Calculated properties

Task: estimate the DFT-PBEsol result for B4 P1 Sb3 in P-43m.
Answer: cell volume V 129.0 Å³ and number of formula units Z 1

Task: estimate the PET-OMat-S (machine-learned potential) result for Al2 Co1 Ni1 in P21.
Answer: cell volume V (8 atoms) 97.52 Å³ and volume per atom 12.19 Å³

Q: What does DFT-r2SCAN give for KV4O10 in Cmcm?
A: The cell volume V (Z = 4) is 795.0 Å³ and the volume per atom is 13.25 Å³.

Q: What does MACE-MPA-0 (machine-learned potential) give for Hf1 P1 Pt1 Si1 in P4/nmm?
A: The cell volume V (Z = 2) is 129.3 Å³.

Task: estimate the DFT-PBEsol result for Fe1 La1 Si2 in Cmcm.
Answer: cell volume V (16 atoms) 280.0 Å³ and volume per atom 17.50 Å³

Q: What does DFT-PBEsol give for Al1 C2 Hf5 in P-6m2?
A: The cell volume V (Z = 1) is 134.5 Å³.

Task: estimate the DFT-r2SCAN result for B4 Ru4 U1 in I41/acd.
Answer: cell volume V (72 atoms) 838.1 Å³

Task: estimate the DFT-r2SCAN result for Heusler LiAg2Sn.
Answer: cell volume V 289.9 Å³ and number of atoms in the cell 16